[optB88-vdW] AlSb (space group #216): volume of the conventional unit cell (8 atoms) = 242.7 Å³
[MACE-MPA-0 (machine-learned potential)] PtCoO2 delafossite: volume of the conventional unit cell (hexagonal axes) = 130.4 Å³, number of atoms in the cell = 12
[r²SCAN] NiSi3P4 (space group #121): volume of the conventional unit cell (16 atoms) = 276.2 Å³
[EAM (force field)] L1₁-ordered PtCu: volume of the conventional unit cell (hexagonal axes) = 76.86 Å³, number of formula units Z = 3